optB88-vdW gives orthorhombic AlAs3GaIn2P [Pmm2, no. 25] a conventional cell volume of 207.6 Å³, a number of atoms in the cell of 8 and a volume per atom of 25.95 Å³.
PET-MAD-S 1.6 (machine-learned potential) predicts that tetragonal AgO4Re [I4_1/a, no. 88] has a volume of the unit cell of 335.3 Å³, a number of formula units Z of 4 and a volume per atom of 13.97 Å³.
SCAN gives orthorhombic Ti3W5 [Cmmm, no. 65] a cell volume V of 247.9 Å³, a number of formula units Z of 2 and a volume per atom of 15.49 Å³.
HSE06 hybrid DFT predicts that orthorhombic AsLi3Sb2Zn3 [Imm2, no. 44] has a unit cell volume of 361.3 Å³ and a number of atoms in the cell of 18.
r2SCAN+rVV10 gives rhombohedral LaPt6 [R-3m, no. 166] a cell volume V (hexagonal axes) of 1157 Å³ and a number of formula units Z of 9.
PET-MAD-S 1.6 (machine-learned potential) predicts that cubic CaF6He2Sn [Fm-3m, no. 225] has a cell volume (40 atoms) of 610.3 Å³.
GGA-PBEsol gives monoclinic Mo3V2W2 [C2/m, no. 12] a unit cell volume (14 atoms) of 206.6 Å³.
GFN1-xTB (tight binding) predicts that Rh has a volume of the conventional unit cell (4 atoms) of 56.90 Å³ and a volume per atom of 14.22 Å³.
r2SCAN+rVV10 gives tetragonal As2Cd2CsK [P4mm, no. 99] a unit cell volume of 177.1 Å³, a number of formula units Z of 1 and a volume per atom of 29.52 Å³.
GGA-PBEsol gives SnSiGe2 [P-4m2] a volume of the conventional unit cell of 98.50 Å³ and a number of formula units Z of 1.
r2SCAN meta-GGA gives Ir4Ni [Immm] a unit cell volume of 135.5 Å³ and a number of atoms in the cell of 10.
r2SCAN+rVV10 gives rhombohedral As3Sb4 [R-3m, no. 166] a unit-cell volume (hexagonal axes) of 1120 Å³ and a number of atoms in the cell of 42.
LAK gives hexagonal In3Pd8Sn [P-6m2, no. 187] a conventional cell volume (Z = 1) of 216.3 Å³ and a volume per atom of 18.02 Å³.
HSE06 hybrid DFT gives rhombohedral AgCSc2 [R-3m, no. 166] a unit-cell volume (hexagonal axes) of 208.9 Å³ and a number of formula units Z of 3.
r2SCAN meta-GGA gives monoclinic AlCu2S3 [Cc, no. 9] a unit cell volume of 434.4 Å³ and a number of formula units Z of 4.
GGA-PBEsol predicts that orthorhombic CaNb2O4 [Pbcm, no. 57] has a unit cell volume (28 atoms) of 346.4 Å³.